HSE06 + SOC run on ScSe2 (C2/m) finished: thermopower S (undoped, T = 600 K) = 33 μV/K, thermopower S (undoped, T = 900 K) = 0 μV/K
r²SCAN run on Ba2PtCu6Ga (R-3m) finished: DOS at E_F with SOC = 0.37 per eV per atom
SevenNet-0 (machine-learned potential) run on Sc3PdCu2Zn3 (P-62m) finished: ΔE_f = -0.47 eV per atom
r2SCAN+rVV10 run on LiBaUSe3 (P21/m) finished: magnitude of the Ba quadrupole coupling constant = 13.5 MHz, highest ν_NQR(Ba) = 7.05 MHz
r2SCAN+U run on ZrTaVO6 (P42nm) (remark: without LO-TO splitting) finished: ω_max(Γ) = 831 1/cm
r²SCAN run on Ni2PdS4 (Fd-3m) finished: ⟨q_Bader⟩(Ni) = 0.72 e, ⟨q_Bader⟩(Pd) = 0.31 e, ⟨q_Bader⟩(S) = -0.44 e
r2SCAN+rVV10 run on Se0.62As0.17Ge0.11Si0.1 glass (remark: a learned potential made the glass) finished: c_v (harmonic, 500 K) = 0.334 J/g·K, c_v (harmonic, 600 K) = 0.337 J/g·K
r2SCAN+U run on CuZn2TeO6 (P21/c) finished: magnetic moment = 0.00 μ_B/atom
HSE06 + SOC run on Bi6GeTe10 (R-3m), hole-type charge carriers finished: S at carrier concentration 1e+18 cm⁻³ and T = 600 K = 13 μV/K, S at carrier concentration 1e+19 cm⁻³ and T = 600 K = 104 μV/K, S at carrier concentration 1e+20 cm⁻³ and T = 600 K = 170 μV/K
r²SCAN run on YRh2Al9 (I41/amd) finished: bulk modulus B = 119 GPa
r2SCAN+rVV10 run on Ti3TeS8 (R-3m) finished: B/G = 1.73, compressional wave velocity = 4.40 km/s, sound velocity v_T (shear mode) = 2.52 km/s, v_m = 2.80 km/s, Debye temperature θ_D = 300 K, theoretical minimum κ_L = 0.68 W/m·K
r2SCAN+rVV10 run on Si(SO4)2 (C2/m) finished: bulk modulus B = 28 GPa
r2SCAN+U+rVV10 shifted to the HSE06 gap run on CoMoO4Cl (P4/nmm) finished: refractive index extrapolated to infinite wavelength = 2.11, electronic dielectric constant = 4.46, refractive index at 589 nm = 2.26, long-wavelength birefringence = 0.118, optical anisotropy Δn (589 nm) = 0.157, V_d = 8.3
HSE run on AgZn2InS4 (I-42m), In-on-Zn antisite defect finished: (1+/0) defect level above the top of the valence band = 2.15 eV, (1+/0) defect level below the bottom of the conduction band = 0.03 eV
HSE run on TiPt5P (P4/mmm), shear strain of +1.5% between the [110] and [001] directions finished: theoretical E_gap = 0.00 eV
r2SCAN+rVV10 run on Sn5O8 (P21/c) finished: ΔE_f = -1.79 eV per atom
r2SCAN+rVV10 with HSE06 band edges run on interface between Cu (001) and LaInO3 (100) (orthorhombic perovskite structure) finished: Schottky barrier to the conduction band = 1.41 eV
r²SCAN run on MgAg2 (Cmcm) (remark: metallic, and in good metals electrons carry most of the heat) finished: B/G = 3.61, compressional wave velocity = 3.84 km/s, sound velocity v_T (shear mode) = 1.73 km/s, v_m = 1.95 km/s, Debye temperature θ_D = 223 K, theoretical minimum κ_L = 0.60 W/m·K
HSE run on orthorhombic perovskite BaTiO3, Cl atom occupying an O lattice site, Wyckoff position 4e at (0.5, 0.24, 0.27) (remark: further charges may be stable; By its imaginary polar vibration the perfect crystal would distort at 0 K, and these numbers are for the undistorted form) finished: (1+/0) defect level above the top of the valence band = 3.36 eV, (1+/0) defect level below the bottom of the conduction band = 0.55 eV
HSE06 + SOC run on HgIn4As4Se (R3m) finished: largest principal hole effective mass = 1.4 m0, m_h* (DOS) = 0.34 m0, valence-band effective DOS at 300 K = 5.1e+18 per cm³
r2SCAN+rVV10 run on NbSbTe4 (Cmc21) finished: magnitude of the Sb quadrupole coupling constant = 149 MHz, highest ν_NQR(Sb) = 40.4 MHz
HSE run on Li4AlNbO6 (C2) finished: theoretical smallest direct band-gap energy E_g,dir = 5.43 eV, theoretical band gap in the presence of spin-orbit coupling = 5.35 eV
r²SCAN run on Ta5N6 (P63/mcm), (11-20) surface finished: work function φ = 3.84 eV
HSE06 + SOC run on Sr3In4Pb (Cmcm), mobile electrons finished: peak relaxation-time-normalized power factor at 300 K = 0.78 ×10¹⁰ W/(m K² s), peak relaxation-time-normalized power factor at 600 K = 2.1 ×10¹⁰ W/(m K² s), peak relaxation-time-normalized power factor at 900 K = 2.4 ×10¹⁰ W/(m K² s)